Simulation summary

* VSi (space group P2₁3, no. 198): r2SCAN+SOC calculated electronic band gap 0.00 eV
* β-selenium dioxide (space group Pmc2₁, no. 26), ε_biax = -0.8% in the (001) plane: G0W0+BSE binding energy of the first direct exciton 1.177 eV, lowest bright exciton energy 4.846 eV, n(589 nm) with excitonic effects 2.115 [experimental value: unstrained SeO2 (P42/mbc): refractive index = 1.76 (at 589 nm)]
* Ga2Al4AsSb5 (space group Pmm2), Ge substituting for Ga, 1 in 8: rev-vdW-DF2 (remark: doubtful: it includes the strain energy of another functional's geometry) ΔE_sub 0.92 eV
* Co₇CuNi₂ (space group P3m1, no. 156): MACE-MPA-0 (machine-learned potential) ΔHf 0.02 eV per atom
* Sc11Pt4In9 (space group Cmmm): DFT (r2SCAN) D(EF) with spin-orbit interaction 0.41 per eV per atom
* LaYPt₄Ge₄ (space group P4mm, no. 99): DFT (r2SCAN) principal component of the electric field gradient at the lanthanum site 3.01 ×10²¹ V/m², La-site field-gradient asymmetry parameter 0.00, magnitude of the La quadrupole coupling constant 15.0 MHz, highest La NQR frequency 3.21 MHz, principal component of the electric field gradient at the yttrium site 0.76 ×10²¹ V/m², Y-site field-gradient asymmetry parameter 0.00
* C4H14N2O6P2Zn2 (space group P21/c): r2SCAN+rVV10 N 2p orbital occupancy per atom 4.1, occupied N 2p band centre relative to the VBM -4.61 eV, H 1s orbital occupancy per atom 0.7, occupied H 1s band centre relative to the VBM -4.44 eV, Zn 3d orbital occupancy per atom 9.9, occupied Zn 3d band centre relative to the VBM -3.86 eV
* ErMo2SbO9 (space group C2/c): r2SCAN shifted to the HSE06 gap (remark: 4f levels left out) energy at which direct absorption first reaches 1 per micrometre 4.33 eV, calculated absorption threshold measured from the band-gap energy 0.12 eV, energy at which direct absorption first reaches 10 per micrometre 4.55 eV, optical absorption coefficient for vertical transitions at a wavelength of 589 nm 0.00 per μm, photovoltaic efficiency limit of a 0.5 μm film from direct optical transitions 0.0 %
* As4S3 (space group Pnma), (102) surface: r2SCAN+rVV10 surface energy γ 0.16 J/m²
* AgCu3Au3In (space group P-6m2), at 9 GPa: DFT (r2SCAN) lattice parameter a 5.618 Å, length of lattice vector c 4.402 Å, density 13.86 g/cm^3, mean nearest-neighbour (NN) spacing 2.728 Å, shortest Au–X distance (X in the first shell) 2.723 Å, first-shell Au bond distance (max.) 2.884 Å
* monoclinic gallium(III) selenide, p-type conduction: r2SCAN + spin-orbit coupling Seebeck coefficient S at T = 300 K and doping concentration 1e+18 cm⁻³ 504 μV K⁻¹, Seebeck coefficient S at T = 300 K and doping concentration 1e+19 cm⁻³ 311 μV K⁻¹, Seebeck coefficient S at T = 300 K and doping concentration 1e+20 cm⁻³ 149 μV K⁻¹, Seebeck coefficient S at T = 300 K and doping concentration 1e+21 cm⁻³ 53 μV K⁻¹
* RuSi₆₄ (space group P4̄3m, no. 215): DFT (r2SCAN) volume 19.9 Å³ per atom
* MnPtZn₂ (space group Fm3̄m, no. 225): DFT (r2SCAN) Drude plasma energy ħΩ_p 7.06 eV, root-mean-square Fermi velocity 9.52 ×10⁵ m/s, ρ0λ product 9.87 ×10⁻¹⁶ Ω m², spin polarization of the current 47 %
* MgTiRhPd (space group F4̄3m, no. 216): DFT (r2SCAN) unscreened intraband plasma energy 4.67 eV, ħω of the lowest plasmon 11.50 eV, opaque-surface solar absorptance α_sol 44 %, T_vis of a 10 nm film 27 %, average imaginary part of the interband relative permittivity (800–2500 nm) 32
* LaCu2GaGe (space group I4mm), Sn substituting for Ga, 1 in 5: hybrid DFT (HSE06) electronic density of states near the Fermi level (within about 0.4 eV) 0.294 states/eV per atom
* CsNaTiO₃ (space group Cmcm, no. 63), n-type conduction: r2SCAN + spin-orbit coupling Seebeck coefficient S at T = 600 K and doping concentration 1e+18 cm⁻³ -700 μV K⁻¹, Seebeck coefficient S at T = 600 K and doping concentration 1e+19 cm⁻³ -502 μV K⁻¹, Seebeck coefficient S at T = 600 K and doping concentration 1e+20 cm⁻³ -306 μV K⁻¹, Seebeck coefficient S at T = 600 K and doping concentration 1e+21 cm⁻³ -128 μV K⁻¹
* Mg₂Pt₂Zn₃ (space group C2/m, no. 12): DFT (r2SCAN) Drude plasma energy ħΩ_p 6.65 eV, root-mean-square Fermi velocity 8.97 ×10⁵ m/s, ρ0λ product 10.5 ×10⁻¹⁶ Ω m², smallest principal plasma frequency 5.63 eV, largest principal plasma frequency 7.15 eV, resistivity scaling figure of merit ρλ for the best axis 9.38 ×10⁻¹⁶ Ω m²
* Ba2Cu2ThS5 (space group C2/m), (100) surface, ending in Ba over S: DFT (r2SCAN) calculated Eg,surf 0.94 eV
* ordered Si₀.₅Ge₀.₁₂₅Sn₀.₃₇₅ (space group R3m, no. 160), ε_biax = +2% in the (0001) plane: DFT (PBEsol) volume 26.0 Å³ per atom
* ordered Si₀.₅Ge₀.₂₅Sn₀.₂₅ (space group Fmm2, no. 42): DFT (LDA) calculated electronic band gap 0.00 eV
* Ge₃P₄ (space group P4̄3m, no. 215): DFT (r2SCAN) specific isochoric heat capacity cv at T = 298 K 0.449 J g⁻¹ K⁻¹
* rock-salt scandium bismuthide, n-type conduction: r2SCAN + spin-orbit coupling (remark: The undoped crystal's own electrons and holes change the coefficient by 10 μV/K or more up to 10²¹ per cm³ at 300 K, up to 10²¹ at 600 K and up to 10²¹ at 900 K, and the second set's often at heavier doping and lower temperature too. Those values hang on the overlap, and on giving electrons and holes the same relaxation time. r2SCAN can close a real gap. HSE06 gives these bands no gap) Seebeck coefficient S at T = 900 K and doping concentration 1e+18 cm⁻³ -16 μV K⁻¹, Seebeck coefficient S at T = 900 K and doping concentration 1e+19 cm⁻³ -16 μV K⁻¹, Seebeck coefficient S at T = 900 K and doping concentration 1e+20 cm⁻³ -16 μV K⁻¹, Seebeck coefficient S at T = 900 K and doping concentration 1e+21 cm⁻³ -20 μV K⁻¹
* ZnSiAsP (space group I2₁2₁2₁, no. 24), Co(Zn): r2SCAN with HSE06 band edges (remark: further charges may be stable) no. of unpaired e⁻ (charge 0) 3, no. of unpaired e⁻ (charge -1) 2
* ZrTaV4 (space group Cm): AM05 electronic density of states near the Fermi level (within about 0.4 eV) 1.532 states/eV per atom
* AgCrO₄ (space group P1̄, no. 2): r2SCAN+U calculated electronic band gap 0.52 eV
* InAl3Te4 (space group P63mc), at 600 K: r2SCAN+rVV10 cubic-to-harmonic force ratio in percent at classical thermal displacements 26, four-phonon scattering as a percentage of all scattering of heat-carrying phonons 23, percentage contribution of tunneling to thermal conductivity 1
* Hf₂RhAu (space group P4/mmm, no. 123), in the Hf₂RhZn lattice: DFT (r2SCAN) calculated electronic band gap 0.00 eV
* Y4Bi2AsP (space group P2/m): r2SCAN+rVV10 Y 4d orbital occupancy per atom 2.0, Bi 6s orbital occupancy per atom 1.6, band center ε_6s − EF of occupied Bi states -10.65 eV, Bi 6p orbital occupancy per atom 3.8, band center ε_6p − EF of occupied Bi states -2.06 eV, As 4s orbital occupancy per atom 1.5
* Hf2TaTe6 (space group C2/m): r2SCAN+rVV10 magnitude of the Ta quadrupole coupling constant 1317 MHz, highest Ta NQR frequency 277 MHz
* MgZrCl₆ (space group P3̄1c, no. 163): r2SCAN+U, scaled to measurement r2SCAN+U-derived photon energy of Mn(II) emission 1.88 eV
* copper cadmium tin selenide (space group Ama2, no. 40): TASK calculated electronic band gap 0.00 eV [experimental value: Cu2CdSnSe4 (stannite, I-42m): band gap = 0.94 eV (300 K, direct, average or recommended value)]
* a-Zr₀.₁₆₆₇Si₀.₁₆₆₇O₀.₆₆₆₇, vanadium atom occupying a Zr site: hybrid DFT (HSE06) (remark: this method failed its lab check; a learned potential made the glass) σ of ε(+1/0) − E_VBM over sites 0.40 eV, σ of ε(0/-1) − E_VBM over sites 0.36 eV, σ of ε(-1/-2) − E_VBM over sites 0.48 eV